First-principles data

## InAl2GaAs2Sb2 [Pm]
HISS+SOC results
cell volume V: 214.8 Å³
number of formula units Z: 1

## Ge5Si2C [P3m1]
HISS results
cell volume V (8 atoms): 151.5 Å³

## Li3Ti3V2Co5Ge5 [Imm2]
r2SCAN+rVV10 results
cell volume V (Z = 2): 451.1 Å³

## Ni6GeAs [P4/mmm]
rev-vdW-DF2 results
cell volume V: 90.57 Å³
number of formula units Z: 1

## VTiTaO6 [P42nm]
DFT (r2SCAN) results
cell volume V (Z = 2): 195.7 Å³

## BiO(IO3) (bismuthyl iodate) [Pca21]
revTPSS results
cell volume V: 358.1 Å³
number of formula units Z: 4
volume per atom: 14.92 Å³

## UO2(H2AsO4)2·H2O [C2/c]
r2SCAN+rVV10 results
cell volume V (Z = 4): 835.2 Å³

## TaSnSSe3 [P3m1]
BEEF-vdW results
cell volume V: 156.0 Å³
number of atoms in the cell: 6
volume per atom: 26.00 Å³